Calculations on MoS2 on WS2 with r2SCAN+rVV10 with HSE06 band edges (remark: this method failed a lab check: barrier for holes) yield a valence band offset Ev(bottom layer) − Ev(top layer) of 0.386 eV.
With r2SCAN+rVV10 with HSE06 band edges, we obtain for SnSe on SnS (remark: this method failed a lab check: barrier for holes) a valence band offset Ev(bottom layer) − Ev(top layer) of -0.414 eV.
With r2SCAN+rVV10 with HSE06 band edges, we obtain for the 2D heterostructure ZrNBr/MoSi2N4 (remark: this method failed a lab check: barrier for holes) a valence band offset Ev(bottom layer) − Ev(top layer) of 1.053 eV.
With r2SCAN+rVV10 with HSE06 band edges, we obtain for the 2D heterostructure WSeS/PtSeTe (remark: this method failed a lab check: barrier for holes) a valence band offset Ev(bottom layer) − Ev(top layer) of 0.984 eV.
Calculations on the 2D heterostructure Sb2Te3/HfNBr with r2SCAN+rVV10 with HSE06 band edges (remark: this method failed a lab check: barrier for holes) yield a valence band offset Ev(bottom layer) − Ev(top layer) of -1.84 eV.
Calculations on the 2D heterostructure WSTe/WS2 with r2SCAN+rVV10 with HSE06 band edges (remark: this method failed a lab check: barrier for holes) yield a valence band offset Ev(bottom layer) − Ev(top layer) of -1.17 eV.
Calculations on the 2D heterostructure phosphorene/MoSeTe with r2SCAN+rVV10 with HSE06 band edges (remark: this method failed a lab check: barrier for holes) yield a valence band offset Ev(bottom layer) − Ev(top layer) of 0.327 eV.